DFT (PBEsol) predicts that HfTaV2C4 (C2/m) has a unit cell volume (16 atoms) of 162.5 Å³. DFT (PBEsol) gives MoRh4 (I4/mmm, #139) a unit cell volume (Z = 2) of 138.4 Å³.